{"compound": "NiPt", "space_group": "I41/amd", "method": "r2SCAN", "product of resistivity and electron mean free path along the least favourable axis [×10⁻¹⁶ Ω m²]": 8.21, "charge-current spin polarization P_j [%]": 19}
{"compound": "Co2UN2", "space_group": "R-3m", "method": "r2SCAN", "magnetization M [μ_B/atom]": 0.9}